Calculated properties

compound, symmetry, method, remark, result
In3AlN4, Cm, PBEsol, -, conventional cell volume (16 atoms) 224.8 Å³; volume per atom 14.05 Å³
Fe₂Pb₂Si₂O₉, "Pbcn, #60", r²SCAN+U, -, conventional cell volume 780.6 Å³; number of atoms in the cell 60; volume per atom 13.01 Å³
VNbHf₄Ge₄, "P4/m, #83", PBEsol, -, conventional cell volume (10 atoms) 172.6 Å³
Pd₂BaP₂, "I4/mmm, #139", r2SCAN, -, conventional cell volume (Z = 2) 210.9 Å³
Ta₇ZrSi₈, "Amm2, #38", PBEsol, -, conventional cell volume 508.3 Å³; number of formula units Z 2
VTaH, "Cm, #8", MACE-MPA-0 (machine-learned potential), -, conventional cell volume (Z = 2) 68.79 Å³
BiCdS₂Br, "C2/m, #12", PBE, -, conventional cell volume 520.6 Å³; number of atoms in the cell 20; volume per atom 26.03 Å³
Ce₃CBi, "Pm3̄m, #221", r²SCAN+rVV10, -, conventional cell volume 126.5 Å³; number of formula units Z 1; volume per atom 25.30 Å³
Zr₃MnN₅, "P4/m, #83", r2SCAN, -, conventional cell volume 474.1 Å³; number of formula units Z 4; volume per atom 13.17 Å³
Co₁₂Mn₅Y₂, "R3̄m, #166", r2SCAN, -, "conventional cell volume (hexagonal axes, 57 atoms) 768.9 Å³"
Zn₃Cs₂N₂Se, "P6/mmm, #191", PBE+D3(BJ), -, conventional cell volume (8 atoms) 234.4 Å³
cubic rubidium nickel fluoride, "Pm3̄m, #221", SevenNet-l3i5 (machine-learned potential), -, conventional cell volume 70.70 Å³; number of atoms in the cell 5; volume per atom 14.14 Å³
Cu₂WNbTa₂, "Cmmm, #65", HSE06, -, conventional cell volume (Z = 2) 188.6 Å³; volume per atom 15.72 Å³
BiF₅ (bismuth pentafluoride), "I4/m, #87", PBE+D3, -, conventional cell volume (12 atoms) 188.9 Å³
Ru2Rh, I4/mmm, r2SCAN, -, conventional cell volume (Z = 2) 81.59 Å³
Ne (neon), "Fm3̄m, #225", HSE06+D3, doubtful: two programs disagree under rVV10, conventional cell volume 74.42 Å³; number of atoms in the cell 4
D019 trititanium aluminide, -, PET-OMat-S (machine-learned potential), -, conventional cell volume (Z = 2) 133.9 Å³
AlIn₂As₃, "C222₁, #20", r²SCAN+rVV10, -, conventional cell volume (Z = 4) 626.9 Å³
tetragonal barium peroxide, -, LAK, -, conventional cell volume (Z = 2) 102.8 Å³; volume per atom 17.13 Å³
UCe₆O₁₂, "R3̄, #148", r2SCAN, -, "conventional cell volume (hexagonal axes, Z = 3) 899.5 Å³; volume per atom 15.78 Å³"
CdMgPtSb, F-43m, HSE06, -, conventional cell volume (Z = 4) 317.4 Å³
CaMg2P2O8, R3m, PBEsol, -, "conventional cell volume (hexagonal axes, Z = 3) 403.6 Å³"
HgAg₂SiSe₄, "Pc, #7", r²SCAN+rVV10, -, conventional cell volume (Z = 2) 404.5 Å³
CoMn₂Ge, "Cm, #8", r2SCAN, -, conventional cell volume 315.4 Å³; number of formula units Z 6; volume per atom 13.14 Å³